DFT-r2SCAN run on LiTbW2O8 in C2 finished: volume per atom = 12 Å³/atom
DFT-PBE run on Cu2B2S3 in C2/m, monoclinic finished: heat of formation = -0.2 eV per atom
r²SCAN+rVV10 run on TaO2F (tantalum dioxyfluoride) in P21/c, monoclinic finished: magnetic moment per atom = 0.0 μ_B/atom
r²SCAN+rVV10 run on ZnGeTe2 in P3m1, trigonal (remark: without LO-TO splitting) finished: ω_max(Γ) = 186 cm-1
LDA (VWN) run on intermetallic Ti2Ag (001) in I4/mmm, tetragonal, film thickness 5.9 Å finished: D(E) averaged from about 0.2 eV below to about 0.2 eV above E_F = 2.084 states/eV per atom
DFT-r2SCAN run on intermetallic BaPb3Sn2 in P-3m1, trigonal finished: heat of formation = -0.3 eV per atom
DFT-r2SCAN run on potassium strontium bromide (K2SrBr4) in I-42d, tetragonal finished: volume per atom = 32 Å³/atom
DFT-PBEsol run on Ti2CN in R-3m, rhombohedral finished: density = 5.27 g/cm^3, total DOS at the Fermi energy = 0.33 per eV per atom
DFT-HSE06 run on barium zinc phosphide (BaZn2P2) in P-3m1, trigonal finished: calculated direct gap E_g^dir = 1.61 eV
DFT-PBEsol run on AlBAs2 in R3m, rhombohedral, at 15 GPa finished: softest optical mode frequency at q = 0 (negative if unstable) = 59.70 cm-1
DFT-PBEsol run on intermetallic Pd2AuInSn in P3m1, trigonal finished: softest optical mode frequency at q = 0 (negative if unstable) = 64.68 cm-1, phonon-limited basal-plane resistivity at 300 K = 13.85 μΩ-cm, ρ_ph(300 K) along c = 31.38 μΩ-cm, EPC constant λ = 0.524, 300 K electron mean free path = 7.292 nm
Boltzmann equation in PET-MAD, on a structure that the potential relaxed and DFT didn't run on RbSbTeO6 in P312, temperature: 300 finished: relative coherence contribution to the lattice thermal conductivity at 300 K (BTE, machine-learned potential) = 3 %, relative weight of the four-phonon channel in the scattering of phonons that carry heat, from MLIP-based Boltzmann transport at 300 K = 9 %, cutoff MFP giving half of the total lattice thermal conductivity at 300 K by the BTE with a machine-learned force field = 17.5 nm
r²SCANh run on SrLa2F8 in P4/mmm finished: magnetic moment per atom = 0.0 μ_B/atom
DFT-PBEsol run on Al4PSbAs2 in I-4, +0.8% biaxial strain in the (001) plane finished: unit-cell edge length a = 5.795 angstrom, unit-cell edge length c = 11.38 angstrom, density = 3.567 g/cm^3, mean nearest-neighbour (NN) spacing = 2.453 angstrom, minimum first-shell coordination distance d_min of As = 2.458 angstrom, longest As–X distance (X = first-shell neighbor) = 2.495 angstrom
PBEsol run on Si: the Si(001) surface with 2 Sn and 1 H added, structure 1b9fef finished: E − E_start = 0.06 eV
DFT-PBEsol run on CaMg2N2 (calcium magnesium nitride) in P-3m1, trigonal, -1.6% (0001) biaxial strain finished: bulk modulus K = 117 GPa